## wurtzite ZnO [P6$_3$mc, hexagonal], Mg-Si pair (Mg$_{\mathrm{Zn}}$–Si$_{\mathrm{Zn}}$)
r2SCAN results
binding energy (positive if they attract) (Mg_Zn(0) + Si_Zn(+2) → Mg_Zn–Si_Zn(+2)): -0.01 eV

## hexagonal GaN, Fe-Zn pair (Fe$_{\mathrm{Ga}}$–Zn$_{\mathrm{Ga}}$)
r2SCAN results
binding energy (positive if they attract) (Fe_Ga(0) + Zn_Ga(0) → Fe_Ga–Zn_Ga(0)): 0.46 eV
binding energy (positive if they attract) (Fe_Ga(0) + Zn_Ga(-1) → Fe_Ga–Zn_Ga(-1)): 0.04 eV

## monoclinic ZrO$_2$, Cl-F pair (Cl$_{\mathrm{O}}$–F$_{\mathrm{i}}$)
PBE0 results
remark: F_i can rearrange into a lower defect
binding energy (positive if they attract) (Cl_O(+1) + F_i(-1) → Cl_O–F_i(0)): 0.83 eV
binding energy (positive if they attract) (Cl_O(0) + F_i(-1) → Cl_O–F_i(-1)): 0.71 eV

## diamond cubic Si [Fd-3m], Zn on Si's site next to Zn on Si's site
HSE06 results
binding energy (positive if they attract) (Zn_Si(0) + Zn_Si(+1) → Zn_Si–Zn_Si(+1)): 1.66 eV
binding energy (positive if they attract) (Zn_Si(0) + Zn_Si(0) → Zn_Si–Zn_Si(0)): 1.65 eV
binding energy (positive if they attract) (Zn_Si(-1) + Zn_Si(0) → Zn_Si–Zn_Si(-1)): 1.68 eV
binding energy (positive if they attract) (Zn_Si(-1) + Zn_Si(-1) → Zn_Si–Zn_Si(-2)): 1.41 eV

## 4H-SiC [P6$_3$mc, hexagonal], F-N pair (F$_{\mathrm{C}}$–N$_{\mathrm{i}}$)
HSE06 results
remark: F_C–N_i(+2) can rearrange into a lower defect; F_C–N_i can rearrange into a lower defect; N_i can rearrange into a lower defect
binding energy (positive if they attract) (F_C(+2) + N_i(0) → F_C–N_i(+2)): 3.15 eV

## HfZrO$_4$ (hafnium zirconium oxide) [Pc, monoclinic], Sc-Si pair (Sc$_{\mathrm{Hf}}$–Si$_{\mathrm{Hf}}$), ordered alloy phase
HSE06 results
remark: some electrons of Sc_Hf–Si_Hf(-3) may be the host's own; some electrons of Si_Hf(-2) may be the host's own
binding energy (positive if they attract) (Sc_Hf(-1) + Si_Hf(-2) → Sc_Hf–Si_Hf(-3)): -0.15 eV

## Ge-I, Sn-Sn pair (Sn$_{\mathrm{Ge}}$–Sn$_{\mathrm{Ge}}$)
HSE06 results
binding energy (positive if they attract) (Sn_Ge(0) + Sn_Ge(0) → Sn_Ge–Sn_Ge(0)): -0.10 eV

## rock salt MgO, Al-N pair (Al$_{\mathrm{Mg}}$–N$_{\mathrm{O}}$)
HSE06 results
remark: Al_Mg–N_O(+4) may not be converged; N_O(+4) may not be converged
binding energy (positive if they attract) (Fermi level at the valence band's top): -0.81 eV

## cubic GaAs, O-Te pair (O$_{\mathrm{As}}$–Te$_{\mathrm{As}}$)
HSE06 results
binding energy (positive if they attract) (Fermi level at the valence band's top): -0.14 eV

## zinc-blende GaSb [F-43m], Te on Sb's site next to interstitial H
r2SCAN results
remark: the host may rearrange around Te_Sb–H_i(0); the host may rearrange around H_i(-1)
binding energy (positive if they attract) (Te_Sb(+1) + H_i(-1) → Te_Sb–H_i(0)): 0.72 eV

## monoclinic HfO2 [P21/c], Ca on Hf's site next to interstitial F
PBE0 results
remark: Ca_Hf–F_i(-1) can rearrange into a lower defect; the host may rearrange around Ca_Hf–F_i(-1); Ca_Hf–F_i can rearrange into a lower defect; the host may rearrange around Ca_Hf(0); F_i can rearrange into a lower defect
binding energy (positive if they attract) (Ca_Hf(0) + F_i(-1) → Ca_Hf–F_i(-1)): 1.93 eV

## monoclinic Ga$_2$O$_3$, Ca-Hf pair (Ca$_{\mathrm{Ga}}$–Hf$_{\mathrm{Ga}}$)
r2SCAN results
binding energy (positive if they attract) (Ca_Ga(0) + Hf_Ga(+1) → Ca_Ga–Hf_Ga(+1)): 0.27 eV
binding energy (positive if they attract) (Ca_Ga(-1) + Hf_Ga(+1) → Ca_Ga–Hf_Ga(0)): 0.56 eV